Simulation summary

* NaGe3P3 in Pmc21: HSE06 hybrid DFT unit cell volume (Z = 2) 320.3 Å³